Within HSE06, intermetallic CaZnAl (space group C2/m) is found to have a cell volume of 264.9 Å³ and a number of atoms in the cell of 12.
Within r2SCAN, lithium scandium aluminum oxide (Li$_{2}$ScAlO$_{4}$) (space group P$\bar{3}$m1) is found to have a cell volume (8 atoms) of 88.90 Å³.
GdWO$_{4}$Cl (space group C2/m) was studied in PBE+U, where its cell volume (28 atoms) equals 524.4 Å³.
Cd3ZnS2Te2 (space group P3m1) was studied in PBEsol, where its cell volume (8 atoms) equals 221.6 Å³.
GaSb (space group R-3m) was studied in PET-OMat-S (machine-learned potential), where its cell volume (hexagonal axes, 12 atoms) equals 365.3 Å³ and its volume per atom equals 30.44 Å³.
Mn$_{2}$GeSe$_{4}$ (space group I$\bar{4}$2m) was studied in r2SCAN (remark: not the ground state), where its cell volume (14 atoms) equals 376.7 Å³.
D022 TaAl$_{3}$ (space group I4/mmm) was studied in EAM (force field), where its cell volume (8 atoms) equals 134.7 Å³ and its volume per atom equals 16.84 Å³.
intermetallic SrMgZrPt$_{2}$ (space group I$\bar{4}$m2) was studied in r2SCAN+SOC, where its cell volume (10 atoms) equals 225.9 Å³ and its volume per atom equals 22.59 Å³.